Within r2SCAN+rVV10, Sr24RuSi8O7 (P-1, no. 2) is found to have a volume of the unit cell (40 atoms) of 1050 Å³.
Ti3Re8Al (P3m1) was studied in r²SCAN, where its unit-cell volume (12 atoms) equals 192.2 Å³.
Hf3Zr3CN5 (Cm, no. 8) was studied in GGA-PBE, where its volume of the unit cell (24 atoms) equals 289.7 Å³.
BaPd2P2 (P4/mmm, no. 123) was studied in GGA-PBEsol, where its unit cell volume equals 99.91 Å³, its number of formula units Z equals 1 and its volume per atom equals 19.98 Å³.